Q: What does r2SCAN give for Ga2CdZnCu2S6 (P1)?
A: The volume of the conventional unit cell is 237.4 Å³ and the number of formula units Z is 1.

Task: estimate the r2SCAN result for Ag2PtCa5 (Pbam).
Answer: volume of the conventional unit cell (16 atoms) 459.0 Å³

Task: estimate the rev-vdW-DF2 result for TiTe5 (Cmcm).
Answer: volume of the conventional unit cell 756.0 Å³ and number of formula units Z 4

Q: What does PET-OMat-S (machine-learned potential) give for marcasite-type RuSb2 (Pnnm)?
A: The volume of the conventional unit cell is 130.9 Å³ and the number of atoms in the cell is 6.